r²SCAN run on CuGa4Rh3 in P4/mmm, No. 123 finished: cell volume (Z = 1) = 108.0 Å³
HSEsol run on IrLaNi in Imma, No. 74 finished: cell volume (Z = 4) = 203.6 Å³
MACE-MPA-0 (machine-learned potential) run on RhTi3 in Fm-3m, No. 225 (remark: not the ground state) finished: cell volume (16 atoms) = 250.6 Å³
rev-vdW-DF2 run on SZn in P6222, No. 180 finished: cell volume (Z = 3) = 108.8 Å³